compound & space group & system & functional & remark & result \\
\hline
Rb2S2 & P-62m & interstitial H & r2SCAN+rVV10 with HSE06 band edges & - & charge-state transition level (-/0) referenced to the VBM 1.33 eV; charge-state transition level (-/0) under the CBM 1.34 eV \\
K$_{2}$Ca$_{6}$Si$_{4}$O$_{15}$ & P2/c & self-localized electron & r2SCAN meta-GGA & - & self-trapping energy 0.37 eV; level position below the CBM 3.19 eV; energy cost of the lattice distortion 2.82 eV \\
La$_{4}$Mn$_{3}$TiO$_{12}$ & P$\bar{1}$ & - & r2SCAN+U & - & energy separation between the spin-up and spin-down valence band maxima 2.12 eV; CBM offset between the two spin channels 1.34 eV \\
HfNbB$_{2}$ & Amm2 & - & Meep, on r2SCAN & - & extinction ratio of the wire grid at 365 nm 34.9 dB; wire-grid transmittance T at λ = 365 nm 64 % \\
KSnIO$_{6}$ & P312 & - & r2SCAN shifted to the HSE06 gap & - & optical absorption edge at 1 μm⁻¹ (direct transitions only) 5.04 eV; theoretical energy difference ΔE (absorption onset minus band gap) 0.81 eV; optical absorption edge at 10 μm⁻¹ (direct transitions only) 5.30 eV; coefficient of direct absorption for 589 nm light 0.00 per μm; ideal solar cell efficiency for a 0.5 μm thick absorber with direct absorption only 0.0 % \\
Ga$_{2}$TeSe$_{4}$ & I4/m & $\mathrm{F_{Se}}$ defect & HSE06 hybrid DFT & - & charge-state transition level (-/+) referenced to the VBM 1.31 eV; charge-state transition level (-/+) under the CBM 0.89 eV \\
Na$_{2}$CaP$_{2}$S$_{6}$·8H$_{2}$O & C2/c & - & r2SCAN+rVV10 & - & elastic constant C$_{44}$ 15.1 GPa; elastic constant C$_{55}$ 18.3 GPa; elastic constant C$_{66}$ 9.4 GPa; elastic constant C$_{15}$ -7.2 GPa; elastic constant C$_{25}$ 1.3 GPa; elastic constant C$_{35}$ 7.3 GPa \\
Ti4NiInN2 & P-6m2 & - & r2SCAN meta-GGA & - & average Bader charge of Ti 1.46 e; average Bader charge of Ni -1.19 e; average Bader charge of In -0.85 e; average Bader charge of N -1.89 e \\
Y3RhIr2ZnSn2 & Amm2 & - & r2SCAN meta-GGA & - & unscreened plasma frequency 3.06 eV; RMS Fermi velocity 3.59 ×10⁵ m/s; interconnect figure of merit ρλ 20.9 ×10⁻¹⁶ Ω m²; lowest plasma frequency ω$_{p}$ 1.72 eV; maximum plasma energy ħω_p 4.29 eV; electrical resistivity times electron mean free path (ρ·λ) for transport along the best axis 11.6 ×10⁻¹⁶ Ω m² \\
Ba$_{2}$Si$_{3}$O$_{8}$ & P2$_{1}$/c & $\mathrm{Ba_{i}}$ defect & r2SCAN with HSE06 band edges & further charges may be stable & charge-state transition level (+/2+) referenced to the VBM 5.03 eV; charge-state transition level (+/2+) under the CBM 1.27 eV \\
Zn$_{3}$SSe$_{2}$ & I$\bar{4}$m2 & (100) surface plane, 5.9 Å thick & HSE06 hybrid DFT & - & surface formation energy 0.42 J m-2 \\
Sr$_{2}$ScGaO$_{5}$ & Ima2 & $\mathrm{Sc_{Ga}}$ defect, defect formation energy minimized over growth conditions & r2SCAN with HSE06 band edges & - & defect formation energy of the 0 charge state for E$_{F}$ at the valence band edge 0.43 eV \\